DFT results

Task: estimate the DFT (r2SCAN) result for C16 Zr2Fe.
Answer: E above hull 112 meV per atom, E_coh 5.34 eV atom⁻¹, electronic density of states at the Fermi level N(EF) 1.25 per eV per atom, unrenormalized Sommerfeld coefficient γ0 8.82 mJ/(mol K²) and theoretical density 6.94 g/cm³

Q: What does DFT (PBEsol) give for SnSi5C6 (space group Pmm2)?
A: The lowest optical phonon frequency at Γ (imaginary shown as negative) is 137.3 1/cm, the mean linear thermal expansivity at 300 K is 2.584 ppm/°C, the Grüneisen constant γ at 300 K is 0.727, the Cp at 300 K is 175.3 J/(mol K) and the entropy at 298.15 K is 128.6 J/(mol K).

Task: estimate the DFT (r2SCAN) result for YZrPd6 (space group P4/mmm).
Answer: E above hull 0.0 meV per atom, E_coh 5.18 eV atom⁻¹, electronic density of states at the Fermi level N(EF) 0.19 per eV per atom, unrenormalized Sommerfeld coefficient γ0 3.52 mJ/(mol K²) and theoretical density 10.27 g/cm³

Task: estimate the DFT (r2SCAN) result for Ca6Pt2In (space group Immm).
Answer: E above hull 45 meV per atom, E_coh 3.59 eV atom⁻¹, electronic density of states at the Fermi level N(EF) 0.59 per eV per atom, unrenormalized Sommerfeld coefficient γ0 12.60 mJ/(mol K²), theoretical density 4.76 g/cm³ and formation enthalpy with spin-orbit coupling -0.653 eV atom⁻¹